WMoS2Te2 [P3m1]; r2SCAN+rVV10; volume of the conventional unit cell 128.3 Å³; number of atoms in the cell 6
PtSi [Pm-3m]; LDA; volume of the conventional unit cell 28.04 Å³; number of atoms in the cell 2
potassium blue bronze (K3Mo10O30); r2SCAN+D4; volume of the conventional unit cell 1201 Å³; number of formula units Z 2; volume per atom 13.96 Å³
Hg3SSe2 [Cc]; M06-SX; cell volume V (Z = 4) 679.5 Å³
ThRhSb [F-43m]; r2SCAN+rVV10; cell volume 298.0 Å³; number of atoms in the cell 12
CsGaTe2 [I-4m2]; r2SCAN; unit cell volume 295.3 Å³; number of atoms in the cell 8; volume per atom 36.91 Å³
Ta2MnCo3Ir2 [Fmmm]; r2SCAN; cell volume (Z = 4) 430.4 Å³
Co3NiSi4 [R3]; PBEsol; unit-cell volume (hexagonal axes) 255.9 Å³; number of atoms in the cell 24
Ba5Hf3Sb2O15 [C2/m]; r2SCAN; conventional cell volume (Z = 4) 1490 Å³; volume per atom 14.90 Å³
312 MAX phase Ti3C2Ge; PBE; conventional cell volume (Z = 2) 148.7 Å³
Zr2Se2BrCl [Pmm2]; r2SCAN+rVV10; unit-cell volume (6 atoms) 149.2 Å³
KPtAsS2 [P21]; rev-vdW-DF2; unit cell volume (Z = 2) 243.9 Å³
CaLaRuNi [Amm2]; PET-OMat-S (machine-learned potential); unit cell volume (Z = 2) 188.0 Å³
AuCu5 [P-62m]; MS-B86bl; unit cell volume 74.75 Å³; number of atoms in the cell 6
Ge2S3 [Cc]; r2SCAN+rVV10; unit-cell volume (20 atoms) 510.6 Å³; volume per atom 25.53 Å³
W7Ta [C2/m]; PET-OMat-S (machine-learned potential); cell volume V (Z = 2) 262.1 Å³
NbRu2Ag [Fm-3m]; PBEsol; unit-cell volume 243.5 Å³; number of atoms in the cell 16
Ge3Sn2SiN8 [Pm]; PBEsol; unit cell volume 186.7 Å³; number of atoms in the cell 14
Sr5Bi2Sb2 [Cmce]; r2SCAN+rVV10; unit cell volume (Z = 4) 1301 Å³
CrAlF6 [R-3]; HSE12s; volume of the conventional unit cell (hexagonal axes) 282.0 Å³; number of formula units Z 3
MnCo [Pnma]; PET-OMat-S (machine-learned potential); unit cell volume (8 atoms) 83.44 Å³
SeO2 [C2/c]; HSE06+D3(BJ) (remark: doubtful: it relaxed to a cell whose proportions differ from the given one's by over 8%); unit cell volume (Z = 4) 176.3 Å³
RbAgB2Se4 [P2/m]; r2SCAN+rVV10; unit-cell volume (Z = 1) 199.6 Å³
ZrRuB [P-62m]; PET-MAD-S 1.6 (machine-learned potential); unit cell volume 119.8 Å³; number of atoms in the cell 9